Computed values

CrNi3 (Pmmn) | GGA-PBEsol | net magnetic moment 0.17 μB/formula unit
monoclinic Mn2NF (Cm, monoclinic) | r²SCAN | net magnetic moment 0.00 μB/formula unit
rhombohedral RuCo (R-3m, rhombohedral) | WC (remark: not the ground state) | net magnetic moment 0.83 μB/formula unit
trigonal AgLuS2 (P-3m1, trigonal) | r²SCAN | net magnetic moment 0.00 μB/formula unit
orthorhombic Ti2CuSi4 (Cmcm, orthorhombic) | r²SCAN | net magnetic moment 0.00 μB/formula unit
hexagonal Mo3Co2Ni (P-6m2, hexagonal) | WC (remark: another spin order may be lower) | net magnetic moment 0.87 μB/formula unit
spinel HgCr2S4 | BEEF-vdW | net magnetic moment 6.00 μB/formula unit
hexagonal BaAgBi (P63/mmc, hexagonal) | GGA-PBE | net magnetic moment 0.00 μB/formula unit
rhombohedral Eu6SeO12 (R-3, rhombohedral) | r²SCAN | net magnetic moment 36.00 μB/formula unit
triclinic Co8Al3Si5 (P1, triclinic) | HSE (remark: another spin order may be lower) | net magnetic moment 5.00 μB/formula unit
hexagonal NbNi3P3 (P63/mmc, hexagonal) | r2SCAN+rVV10 | net magnetic moment 0.00 μB/formula unit
cubic Cs2LiMoF6 (Fm-3m, cubic) | RPBE (remark: other calculations of this phase find no net moment) | net magnetic moment 3.0 μB/formula unit